Formula & Symmetry & Method & ΔE$_{f}$ [eV atom⁻¹] \\
\hline
monoclinic Hf9 N16 Si8 & C2/m & r2SCAN & -1.4 \\
Y6WSe12 & R-3 & PBEsol & -1.4 \\
rhombohedral Pt1 S8 Sn3 & R$\bar{3}$m & rev-vdW-DF2 & -0.5 \\
triclinic O4 Ra3 S2 Sr3 & P$\bar{1}$ & r2SCAN & -2.5 \\